Q: What does WC+SOC give for intermetallic Ag<sub>3</sub>Ga in Pm-3m (+1.6% equibiaxial strain in (111))?
A: The density of electronic states g(E) within roughly 0.2 eV on either side of the Fermi level is 0.325 states/eV per atom and the mean carrier speed at the Fermi energy is 10.95 10⁵ m/s.

Q: What does DFT-r2SCAN give for Sb4O4TeS in Cmmm?
A: The density of electronic states g(E) within roughly 0.2 eV on either side of the Fermi level is 0.060 states/eV per atom.

Q: What does r2SCAN+D3(BJ) give for GeSiC in Ima2 (3 GPa)?
A: The density of electronic states g(E) within roughly 0.2 eV on either side of the Fermi level is 0.353 states/eV per atom.

Q: What does DFT (LDA) give for Ti<sub>2</sub>ZrSe<sub>2</sub>Te<sub>4</sub> in P3m1 (+0.8% equibiaxial strain in (0001))?
A: The density of electronic states g(E) within roughly 0.2 eV on either side of the Fermi level is 0.793 states/eV per atom.